Calculated properties

crystal; space group; method; remark; net moment per formula unit [μB]
copper cobalt chloride CuCoCl₃; C2/m; r2SCAN+U+rVV10; -; 0.00
NaTaKr₂Cl₆; Fm3̄m; r2SCAN+rVV10; -; 0.00
barium indium tin oxide Ba₂InSnO₆; Fm3̄m; r2SCAN; -; 1.0
CuAu-I ordered InGaAs2; P-4m2; r2SCAN+rVV10; -; 0.00
HfTaV2S8; P2/m; PBE; "doubtful: the cells may be in different spin or electronic states, so their differences needn't come from the stated change; another spin order may be lower"; 2.31
magnesium iron copper arsenide MgFeCuAs₂; P3m1; r2SCAN; -; 0.00
V₄S₃Se₃Te₂; Pm; PBE+D3(BJ); another spin order may be lower; 3.15
nickel ruthenium fluoride NiRuF₆; P312; LDA; another spin order may be lower; 4.0
Na3Mn2BiO6; C2/m; PBEsol; -; 0.00
cesium manganese rhenium chloride CsMnReCl₇; P3m1; r2SCAN+U; the magnetic order is undecided; 0.00
copper molybdenum oxide Cu₄MoO₅; I4̄; r2SCAN+rVV10; -; 0.00
titanium germanide Ti₆Ge; P6₃/m; r2SCAN; -; 0.00
SrLa₇Cr₄Ru₄O₂₄; P1; r2SCAN; the magnetic order is undecided; 5.00
barium bismuth arsenide BaBiAs₂; C2/m; r2SCANh; -; 0.00
titanium ruthenium boride Ti₆RuB₂; Cmmm; r2SCAN; -; 0.00
intermetallic PdFe; R3̄m; PBE; -; 3.17
IrGeAs; Pmn2₁; r2SCAN; -; 0.00
Ba3CrNb32O56; Pm; r2SCAN; the magnetic order is undecided; 4.00
Sc₄Se₃S; P3̄m1; r2SCAN; -; 0.00
lutetium iridium germanide LuIr₂Ge; I4₁/amd; PBE; -; 0.00
scheelite-type CaMoO4; I41/a; r2SCAN+rVV10; -; 0.00
ScPdB; Fmmm; r2SCAN; -; 0.00
intermetallic Ti₂Nb₄HgZn; Pmmm; r2SCAN; -; 0.00
BaGd2ZnO5; Pnma; PBE+D3; -; 0.00